[r²SCAN] cubic Ba3Mg20In14 (space group Pm-3m): Vzz at the Ba nucleus = 3.01 ×10²¹ V/m², (Vxx − Vyy)/Vzz at the Ba site = 0.00, magnitude of CQ(Ba) = 17.2 MHz, highest ν_NQR(Ba) = 8.60 MHz